| crystal | space group | theory | remark | net magnetic moment [μB per formula unit] |
|---|---|---|---|---|
| ScCo5 | P6/mmm | DFT (LDA) | - | 6.24 |
| columbite CoNb$_2$O$_6$ | - | BLYP | - | 3.00 |
| V-Mn-Fe-Mg compound VMnFeMg | F-43m | MS-PBEl | doubtful; another spin order may be lower | 3.89 |
| gallium cobalt indium nitride GaCo$_6$InN$_2$ | P4/mmm | DFT-PBE | another spin order may be lower | 4.51 |
| gallium carbide Ga$_4$C$_3$ | R-3m | DFT (r2SCAN) | - | 0.00 |
| magnesium vanadium oxide MgV$_4$O$_{10}$ | Amm2 | r2SCAN+U | - | 0.00 |
| tantalum oxide Ta$_2$O$_5$ | Pmmn | DFT (r2SCAN) | - | 0.00 |
| strontium scandium fluoride SrScF$_5$ | C2/c | DFT (r2SCAN) | - | 0.00 |
| AlSi4C4N | Cmc21 | hybrid DFT (HSE06) | - | 0.00 |
| DyIr2BeSi | P4/nmm | DFT-PBE | 4f moments left out | 0.00 |
| monoclinic RuCl2F2 | No. 14 | r2SCAN+rVV10 | the magnetic order is undecided | 0.00 |
| chromium manganese iron boride Cr$_4$MnFeB$_4$ | P4/m | DFT-PBEsol | another spin order may be lower | 3.06 |
| BaSrInTaO6 | R3 | DFT (r2SCAN) | - | 0.00 |
| GeTa$_4$Te$_4$ | Ibam | r2SCAN+rVV10 | - | 0.00 |
| Ag$_2$CuSeO$_4$ | P-1 | r2SCAN+rVV10 | - | 0.00 |
| sodium manganese nitride Na$_2$MnN$_2$ | I-4 | r2SCAN+rVV10 | - | 1.0 |
| BaNi$_2$SiO$_6$ | R-3m | r2SCAN+U | the magnetic order is undecided | 0.43 |
| Na$_2$Zn(CO$_3$)$_2$ | R-3 | DFT (r2SCAN) | - | 0.00 |
| silver scandium sulfide AgScS$_2$ | R3m | DFT (r2SCAN) | - | 0.00 |
| Sr2La6Mg4Ge4O23 | P1 | r2SCAN+U | - | 0.00 |
| hafnium titanium nitride HfTi$_2$N | Cmmm | DFT (r2SCAN) | - | 0.00 |
| Li$_2$B$_2$S$_5$ | C2/c | r2SCAN+rVV10 | - | 0.00 |
| MgSiSe$_3$ | P2$_1$ | r2SCAN+rVV10 | - | 0.00 |
| palladium tin telluride Pd$_5$SnTe$_2$ | Pbam | DFT (r2SCAN) | - | 0.00 |
| yttrium zinc gallium oxide YZnGaO$_4$ | C2/m | DFT (r2SCAN) | - | 0.00 |
| potassium calcium zirconium fluoride KCaZr$_2$F$_{11}$ | Immm | DFT (r2SCAN) | - | 0.00 |
| beryllium silicide Be$_5$Si$_3$ | P6$_3$/mmc | DFT-PBEsol | - | 0.00 |
| LiBiO3 | R3c | DFT (r2SCAN) | - | 0.00 |
| yttrium chromium silicide YCr$_9$Si$_4$ | I4/mcm | DFT-PBE | - | 0.00 |
| Co-In compound Co$_2$In$_3$ | P-3m1 | hybrid DFT (HSE06) | another spin order may be lower | 3.82 |
| Li-Ir compound LiIr | P-6m2 | DFT (r2SCAN) | - | 0.00 |
| MnRh5Zn4 | P4/mmm | DFT (r2SCAN) | - | 0.00 |